First-principles data

Cu₄AuZn in P2₁/m by DFT (r2SCAN) => copper 3d density of states at the Fermi energy per eV per copper atom 0.089, gold 5d density of states at the Fermi energy per eV per gold atom 0.077, zinc 3d density of states at the Fermi energy per eV per zinc atom 0.006
KNb₁₂C₈Se₈ in P3m1, (0001) slab by the study of adsorption in HSE06 (starting from r2SCAN's structures) (remark: on one of two sides that nearly tie) => O adsorption energy (HSE06) 2.59 eV
Ag2CrS2F in P-3m1 by DFT (r2SCAN) => me* 0.36 m_0
LaCuZr2N4 in Cmcm by DFT (r2SCAN) => ⟨q_Bader⟩(La) 1.85 e, ⟨q_Bader⟩(Cu) 0.50 e, ⟨q_Bader⟩(Zr) 2.29 e, ⟨q_Bader⟩(N) -1.73 e
YZn3Ga in I4mm by DFT (r2SCAN) => elastic constant C11 162 GPa, elastic constant C12 32.3 GPa, elastic constant C13 65.1 GPa, elastic constant C33 135 GPa, elastic constant C44 52.8 GPa, elastic constant C66 45.4 GPa
Ag₂PdBr₂Cl₂ in Cmce by r2SCAN+rVV10 => electron effective mass mn* (density of states) 3.7 m_0, Nc at 300 K 1.8e+20 cm⁻³, energy distance from the lowest conduction band to the next 0.00 eV, hole effective mass mh* 0.91 m_0, mh* (DOS) 2.0 m_0, effective valence band density of states (300 K) 7.3e+19 cm⁻³
FeZrF₇ in P2₁/c by r2SCAN+U+rVV10 => total magnetic moment per atom 0.0 μB per atom
K2PtTe2 in Immm by r2SCAN+rVV10 => 5p orbital population per Te atom (occupied states) 4.7, band center ε_5p − E_VBM of occupied Te states -2.39 eV